DFT results

Q: What does PBEsol+SOC give for intermetallic FeCo₃Ni₈ (P3̄1m)?
A: The net magnetic moment is 12.49 μB/formula unit.

Q: What does r2SCAN+rVV10 give for Zn4Te3S (P-43m)?
A: The net magnetic moment is 0.00 μB/formula unit.

Q: What does vdW-DF-cx give for vacancy-ordered double perovskite K₂PdCl₆ (Fm3̄m)?
A: The net magnetic moment is 0.00 μB/formula unit.

Task: estimate the r2SCAN+rVV10 result for Cs2AgAmBr6 (Fm-3m).
Answer: net magnetic moment 0.00 μB/formula unit

Task: estimate the r2SCAN meta-GGA result for potassium thallium antimonide (K₂TlSb) (P6₃/mmc).
Answer: net magnetic moment 0.00 μB/formula unit

Task: estimate the HSEsol result for cesium sodium silver chloride (Cs₂NaAgCl₆) (I4/mmm).
Answer: net magnetic moment 0.00 μB/formula unit

Q: What does vdW-DF-cx give for intermetallic Co₂Al₅ (P6₃/mmc)?
A: The net magnetic moment is 0.00 μB/formula unit.

Q: What does r2SCAN meta-GGA give for TaSbO₄ (P1̄)?
A: The net magnetic moment is 0.00 μB/formula unit.

Q: What does r2SCAN+rVV10 give for EuMn2O8 (P-3m1)?
A: The net magnetic moment is 7.00 μB/formula unit.

Task: estimate the r2SCAN meta-GGA result for barium copper vanadium fluoride (BaCuVF₆) (P3̄1c) (remark: another spin order may be lower).
Answer: net magnetic moment 2.00 μB/formula unit

Q: What does AM05+SOC give for iron silicide (Fe₃Si₂) (R3̄m) (remark: other calculations of this phase find no net moment)?
A: The net magnetic moment is 4.58 μB/formula unit.

Q: What does DFT (PBE) give for layered perovskite Sr₂VO₄ (remark: other calculations of this phase find no net moment)?
A: The net magnetic moment is 0.84 μB/formula unit.